Calculated properties

With HSE06 hybrid DFT, we obtain for Co2BaSi2O7 [#15] a calculated band gap of 4.61 eV. Experiment gives unstrained Ni (phase not stated) a band gap of 0 eV (a metal, no gap). With rev-vdW-DF2, we obtain for hcp nickel (sheared by +1.5% between the [0001] and [1-100] axes) a calculated band gap of 0.00 eV. With HSE06 hybrid DFT, we obtain for ZrBa4O6 [#167] a calculated band gap of 4.58 eV. Calculations on Pb2MnV2O8(OH) [P21/m] with HSE06 hybrid DFT yield a calculated band gap of 2.56 eV. With HSE06 hybrid DFT, we obtain for the PtK2H4 (100) surface [#136] (thickness t = 13.9 Å) a calculated band gap of 4.09 eV. With r2SCAN+U, we obtain for bismuth iron oxide (BiFeO3) [#15] a calculated band gap of 2.54 eV. Calculations on Sr3SbP [#14] with HSE06 hybrid DFT yield a calculated band gap of 1.29 eV. Calculations on Cu3Mn3O8 [P4332] with HSE06 hybrid DFT yield a calculated band gap of 0.71 eV. In experiments on CdMo6S8 (R-3), the band gap is 0 eV (Chevrel, a metal, no gap). With HSE06 hybrid DFT, we obtain for CdMo6S8 [R-3] a calculated band gap of 0.00 eV. With HSE06 hybrid DFT, we obtain for a random alloy of In0.633Y0.367N [P63mc] a calculated band gap of 1.81 eV. Experimentally, In0.5Ga0.5As (alloy, F-43m) has a band gap of 0.72 eV (polycrystal, 300 K, direct, n = 5e16 to 2.5e18 cm-3, photoconductivity). With OFR2, we obtain for ordered In0.5Ga0.5As [#74] a calculated band gap of 0.00 eV. With HSE06 hybrid DFT, we obtain for Sn2Na2S3 [#8] a calculated band gap of 1.92 eV.